First-principles data

formula  space group  case  method  remark  result
Ta2O5  C2/m  -  DFT (r2SCAN)  -  elastic constant (C46) 1.4 GPa
Y3Os4Si12  Cmce  -  DFT (r2SCAN)  -  mean Bader charge (Y) 1.76 e; mean Bader charge (Os) -1.57 e; mean Bader charge (Si) 0.08 e
ScF3 (110)/Sb2S3 (100) heterojunction  -  -  r2SCAN+rVV10 with HSE06 band edges  -  valence offset (film less substrate) -5.12 eV; conduction offset (film less substrate) 1.88 eV
NbB4  C2/m  -  DFT (LDA)  -  volume 8.9 Å³ per atom
Cs2MnV2O6Br2  Cmm2  -  r2SCAN+U  -  shear modulus 10.3 GPa; Young's modulus 27.4 GPa; Poisson ratio 0.33; density 3.89 g/cm³; hydrostatic bulk modulus 17.0 GPa; universal anisotropy index 7.6
ZrV6Sn6  P6/mmm  -  DFT (r2SCAN)  -  electrons per atom (filled shells, Zr 4d) 3.2; band centre from the Fermi level (filled shells, Zr 4d) -2.00 eV; electrons per atom (filled shells, V 3d) 4.0; band centre from the Fermi level (filled shells, V 3d) -1.66 eV; electrons per atom (filled shells, Sn 5s) 1.4; band centre from the Fermi level (filled shells, Sn 5s) -7.83 eV
ordered Mg0.25Hg0.5Zn0.25Te  P3m1  +3.38% shear strain between [11-20] and [0001]  optB88-vdW  -  energy relative to the unstrained cell 1.161 meV/atom; shear stress 0.324 GPa
BiMn(BO3)2  P-1  at 300 K  r2SCAN+U  -  lattice thermal conductivity within one 100 nm grain (a) 3.8 W/(m K); lattice thermal conductivity within one 100 nm grain (b) 3.5 W/(m K); lattice thermal conductivity within one 100 nm grain (c) 3.2 W/(m K)
Ti12ZnAl3  P4/mmm  -  DFT (r2SCAN)  -  states at the Fermi level per eV per atom of its element (Ti 3d) 1.04; states at the Fermi level per eV per atom of its element (Zn 3d) 0.014; states at the Fermi level per eV per atom of its element (Al 3p) 0.15
La7Y2  P-31m  -  DFT (r2SCAN)  -  resistivity times mean free path along worst axis 24.1 ×10⁻¹⁶ Ω m²; spin polarisation of current -17 %
ordered CaGeP0.5As1.5  C2  -  DFT (r2SCAN)  -  lowest optical phonon at the zone centre (negative if imaginary) 50.24 cm⁻¹
ordered Mg0.8Hg0.2S  R3m  -  DD-RSH-CAM  -  theoretical smallest direct gap 3.097 eV
AgCu2SbSe4  I-42m  electron transport  r2SCAN + SOC  The undoped crystal's own electrons and holes change the coefficient by 10 μV/K or more up to 10²⁰ per cm³ at 300 K, up to 10²⁰ at 600 K and up to 10²¹ at 900 K, and the second set's often at heavier doping and lower temperature too. Those values, of which some even have their sign reversed, hang on the overlap, and on giving electrons and holes the same relaxation time. r2SCAN can close a real gap  highest power factor over relaxation time (300 K) 4.1 ×10¹⁰ W/(m K² s); highest power factor over relaxation time (600 K) 12 ×10¹⁰ W/(m K² s); highest power factor over relaxation time (900 K) 17 ×10¹⁰ W/(m K² s)
La3CuSiSe7  P63  F_Se center, site 6c at 0.11 0.58 0.73  r2SCAN+rVV10 with HSE06 band edges  -  transition level above valence band (+1/-1) 1.74 eV; transition level below conduction band (+1/-1) 0.54 eV
VFe8  I4/mmm  -  DFT (r2SCAN)  -  field gradient Vzz (V) 0.57 ×10²¹ V/m²; field gradient's asymmetry (V) 0.00; quadrupole coupling size (V) 0.711 MHz; highest NQR line (V) 0.152 MHz
Os(0001) on Pt2Si(101) (ThH2 structure)  -  -  r2SCAN+rVV10  -  work of separation 3.50 J/m²; work of adhesion (at most twice the metal's surface energy) 3.50 J/m²; contact angle 92 degrees; spacing 2.13 Å
β-Ga2O3  C2/m  Cl on O's site next to S on O's site  DFT (r2SCAN)  Cl_O–S_O(+5) may not be converged  metastable transition level above valence band (+5/+4) 0.43 eV
Ba2Pd6AgSi  C2/m  -  DFT (r2SCAN)  -  bulk modulus 74 GPa
FrNaFe2Cl8  C2/m  -  r2SCAN+U+rVV10  -  sizes of spin moments (with spin-orbit coupling, Fe) 3.90 μB; sizes of spin moments (with spin-orbit coupling, Cl) 0.14 μB
Ca2Au3Al4Si  P-4m2  -  DFT (r2SCAN)  -  resistivity times mean free path along worst axis 24.7 ×10⁻¹⁶ Ω m²
Cu2CdSnTe3S  Cm  Mg_Cu center, in the growth that favours it most  r2SCAN+rVV10 with HSE06 band edges  -  formation energy with Fermi level at valence band top (charge +1) 0.68 eV; formation energy with Fermi level at valence band top (charge 0) 1.39 eV
Li2ZnBr2I2  P1  -1% uniaxial strain along [010]  MACE-MPA-0 (machine-learned potential)  -  energy relative to the unstrained cell 0.108 meV/atom; uniaxial stress, positive in tension -0.104 GPa
Mg3SiN(310) surface  Pm-3m  -  DFT-PBEsol  -  work function 3.55 eV
SiSeS  Ima2  -  r2SCAN+rVV10 shifted to the HSE06 gap  -  refractive index at long wavelengths 2.16; electronic permittivity 4.68; refractive index at 589 nm 2.24; birefringence at long wavelengths 0.210; birefringence at 589 nm 0.231; Abbe number 22